First-principles data

Formula & Symmetry & Case & Method & Remark & ΔE relative to the FM-initialized calculation [meV per Fe atom] \\
\hline
ordered Fe$_3$Si$_{0.5}$Ge$_{0.5}$ & #123 & spins antiparallel between neighbouring (100) planes & r²SCAN & doubtful: it includes the strain energy of another functional's geometry & 198.8 \\